Computed values

Experimentally, TaSbO4 (Pna21) has a density of 7.53 g/cm³ (stibiotantalite). At the r2SCAN meta-GGA level, TaSbO4 (Pna21) shows a ΔE_hull of 0.0 meV per atom, a cohesive energy of the solid of 6.07 eV/atom, a mass density of 7.49 g/cc and a formation energy with SOC of -2.414 eV/atom.
At the r2SCAN meta-GGA level, tetragonal CaBiO₂At (I4mm) shows a ΔE_hull of 0.0 meV per atom, a mass density of 7.31 g/cc and a formation energy with SOC of -1.775 eV/atom.
At the r2SCAN+U level, tetragonal Fr₃VOF₅ (I4mm) shows a ΔE_hull of 0.0 meV per atom, a mass density of 6.25 g/cc and a formation energy with SOC of -2.955 eV/atom.
Experimentally, AgBiS2 (matildite, P-3m1) has a density of 6.9 g/cm³ (specific gravity of mineral). Experimentally, AgBiS2 (phase not stated) has a formation enthalpy of -118.6 kJ/mol (298 K, EMF). At the r2SCAN+rVV10 level, rhombohedral silver bismuth sulfide (R3̄m) shows a ΔE_hull of 101 meV per atom, a cohesive energy of the solid of 3.20 eV/atom, a mass density of 5.65 g/cc and a formation energy with SOC of -0.141 eV/atom.
According to r2SCAN meta-GGA, tetragonal strontium trisulfide (P4̄2₁m) has a ΔE_hull of 40 meV per atom, a cohesive energy of the solid of 3.86 eV/atom and a mass density of 3.38 g/cc.
At the r2SCAN+rVV10 level, monoclinic CaGeSe₂ (P2₁/m) shows a ΔE_hull of 66 meV per atom, a cohesive energy of the solid of 4.14 eV/atom and a mass density of 4.56 g/cc.
At the r2SCAN+rVV10 level, triclinic C₁₂H₁₀N₂O₄S (P1̄) shows a ΔE_hull of 361 meV per atom, a cohesive energy of the solid of 4.97 eV/atom and a mass density of 1.63 g/cc.
According to r2SCAN+rVV10, C18H12MnN2O4 (P-1) has a ΔE_hull of 203 meV per atom, a cohesive energy of the solid of 5.42 eV/atom and a mass density of 1.59 g/cc.